* MoVTe4 in P-6m2: PBEsol+DMFT Sommerfeld coefficient γ 19.398 mJ/(mol K²)